{"formula": "Li2BeGeO4", "sg": "I-4", "xc": "r2SCAN meta-GGA", "cell volume V [Å³]": 148.8, "number of formula units Z": 2}
{"formula": "Au2HfSr", "sg": "P4/mmm", "xc": "DFT-LDA", "conventional cell volume (Z = 1) [Å³]": 84.90}
{"formula": "Al3InSb2As2", "sg": "R3m", "xc": "HSEsol", "volume of the conventional unit cell (hexagonal axes) [Å³]": 643.8, "number of atoms in the cell": 24, "volume per atom [Å³]": 26.82}
{"formula": "SnCdAg2Se3S", "sg": "Cm", "xc": "r2SCAN+rVV10", "volume of the conventional unit cell [Å³]": 425.8, "number of atoms in the cell": 16, "volume per atom [Å³]": 26.61}
{"formula": "Zr2CSn MAX phase", "sg": "P63/mmc", "xc": "SevenNet-0 (machine-learned potential)", "conventional cell volume [Å³]": 146.2, "number of atoms in the cell": 8, "volume per atom [Å³]": 18.27}
{"formula": "CsKO", "sg": "C2/m", "xc": "MACE-MPA-0 (machine-learned potential)", "cell volume V [Å³]": 441.9, "number of formula units Z": 4}
{"formula": "ScMg6Y", "sg": "P4/mmm", "xc": "PET-MAD-S 1.6 (machine-learned potential)", "cell volume V (8 atoms) [Å³]": 195.0}
{"formula": "HgAg2SiS3Te", "sg": "Cm", "xc": "optB86b-vdW", "unit cell volume [Å³]": 383.8, "number of formula units Z": 2, "volume per atom [Å³]": 23.99}
{"formula": "diamond (carbon)", "xc": "DFT-LDA", "unit cell volume [Å³]": 44.26, "number of atoms in the cell": 8}
{"formula": "Pt4Ru4Mo4WTa3", "sg": "Immm", "xc": "HSE06 hybrid DFT", "unit cell volume (Z = 2) [Å³]": 481.6}
{"formula": "Be7Co4Hf3Si", "sg": "Fm-3m", "xc": "r2SCAN meta-GGA", "unit cell volume (Z = 8) [Å³]": 1374}
{"formula": "6H-zinc monosulfide", "sg": "P63mc", "xc": "PET-OMat-S (machine-learned potential)", "cell volume V [Å³]": 242.5, "number of formula units Z": 6, "volume per atom [Å³]": 20.21}
{"formula": "C14H4F6N4", "sg": "P-1", "xc": "r2SCAN+D3(BJ)-ATM+SOC", "unit cell volume [Å³]": 304.4, "number of formula units Z": 1}
{"formula": "AlIn3As4", "sg": "Cm", "xc": "r2SCAN meta-GGA", "volume of the unit cell [Å³]": 431.4, "number of formula units Z": 2}
{"formula": "Lu3S4I", "sg": "Cc", "xc": "GGA-PBE", "unit cell volume [Å³]": 864.6, "number of formula units Z": 4}
{"formula": "C10H8BrNO2S", "sg": "P-1", "xc": "rVV10", "volume of the unit cell (46 atoms) [Å³]": 529.6}
{"formula": "Fe2CoSe4", "sg": "P2/c", "xc": "r2SCAN meta-GGA", "volume of the unit cell [Å³]": 333.8, "number of formula units Z": 2}
{"formula": "AcInOTe2", "sg": "P4/nmm", "xc": "MACE-MPA-0 (machine-learned potential)", "unit cell volume [Å³]": 287.0, "number of atoms in the cell": 10}
{"formula": "GaPt3Ba2", "sg": "Pmm2", "xc": "r2SCAN meta-GGA", "cell volume (Z = 1) [Å³]": 157.1}
{"formula": "ScRuLa2O6", "sg": "Fm-3m", "xc": "DFT-LDA", "unit cell volume [Å³]": 486.9, "number of atoms in the cell": 40, "volume per atom [Å³]": 12.17}
{"formula": "RbCaLaBr6", "sg": "P-31c", "xc": "r2SCAN+rVV10", "volume of the unit cell [Å³]": 699.8, "number of atoms in the cell": 18}
{"formula": "TiSnPb2O6", "sg": "P4/mmm", "xc": "GGA-PBEsol", "volume of the conventional unit cell [Å³]": 127.4, "number of atoms in the cell": 10, "volume per atom [Å³]": 12.74}
{"formula": "NiAs-type SnCu", "xc": "GGA-PBE", "unit cell volume (Z = 2) [Å³]": 77.35, "volume per atom [Å³]": 19.34}
{"formula": "Ru3HfN4", "sg": "Pm-3m", "xc": "r2SCAN meta-GGA", "volume of the conventional unit cell [Å³]": 83.03, "number of formula units Z": 1}
{"formula": "GeSi3", "sg": "Pmm2", "xc": "rSCAN", "unit cell volume (8 atoms) [Å³]": 165.9, "volume per atom [Å³]": 20.74}
{"formula": "Ca3SrTeS3", "sg": "Amm2", "xc": "vdW-DF-cx", "unit-cell volume [Å³]": 413.8, "number of formula units Z": 2, "volume per atom [Å³]": 25.86}
{"formula": "Nb6IrAl", "sg": "Pm-3", "xc": "PET-OMat-S (machine-learned potential)", "conventional cell volume [Å³]": 140.0, "number of formula units Z": 1}
{"formula": "Al3Sc2Y3N8", "sg": "Cm", "xc": "GGA-PBEsol", "volume of the conventional unit cell [Å³]": 363.2, "number of formula units Z": 2}
{"formula": "GaIn2ScO6", "sg": "R3", "xc": "GGA-PBE", "conventional cell volume (hexagonal axes, 30 atoms) [Å³]": 366.4}
{"formula": "InAg2Sb", "sg": "Pmm2", "xc": "DFT-LDA", "cell volume (Z = 1) [Å³]": 81.74}
{"formula": "Ni10Cu2Zn4N3", "sg": "I4/mmm", "xc": "r2SCAN meta-GGA", "cell volume V (Z = 2) [Å³]": 402.4, "volume per atom [Å³]": 10.59}
{"formula": "TaSi2C3", "sg": "P3m1", "xc": "PET-OMat-S (machine-learned potential)", "unit cell volume [Å³]": 66.80, "number of formula units Z": 1}